BiB2O3F3 (P1) by hybrid DFT (HSE06) => unit-cell volume 116.7 Å³, number of atoms in the cell 9, volume per atom 12.97 Å³